Calculations on a neutral La vacancy in La3Ni3Zn in Cmcm (site 8f at 0 0.29 0.1, La-rich) with r2SCAN yield a formation energy E_f of 1.75 eV.